First-principles data

Crystal; Space group; Functional; Result; expt.
Sc2Se3; R-3; DFT (r2SCAN); "ρ 4.40 g/cm^3; E_compound − E_competing phases 18 meV per atom; atomisation energy per atom 5.08 eV/atom"; "Sc2Se3 (Fddd): cohesive energy = 4.91 eV per atom (heats of formation); Sc2Se3 (Sc2S3 type, orthorhombic, Fddd): density = 4.55 g/cm³ (298 K)"
Fr5I3BrCl; R3m; r2SCAN+rVV10; "ρ 5.93 g/cm^3; E_compound − E_competing phases 21 meV per atom"; -
MgAgP; F-43m; DFT (r2SCAN); "ρ 4.77 g/cm^3; atomisation energy per atom 3.06 eV/atom"; -
YB12; Fm-3m; DFT-PBE; "ρ 3.45 g/cm^3; E_compound − E_competing phases -19 meV per atom; atomisation energy per atom 6.34 eV/atom; density of states at the Fermi level 0.08 per eV per atom"; density = 3.444 g/cm³ (UB12 type)
LuSF; P63/mmc; r2SCAN+rVV10; "ρ 6.81 g/cm^3; E_compound − E_competing phases 33 meV per atom; atomisation energy per atom 6.10 eV/atom"; density = 6.73 g/cm³ (hexagonal β, X-ray density)
AgMn2InTe4; I-42m; r2SCAN+rVV10; "ρ 5.46 g/cm^3; E_compound − E_competing phases 8 meV per atom; atomisation energy per atom 3.28 eV/atom"; -
Cs2Cu2SnS4; C2; DFT (r2SCAN); "ρ 3.84 g/cm^3; E_compound − E_competing phases 30 meV per atom; atomisation energy per atom 3.52 eV/atom"; -
SrCaMn2O6; Pmc21; r2SCAN+U; "ρ 5.19 g/cm^3; E_compound − E_competing phases 40 meV per atom"; -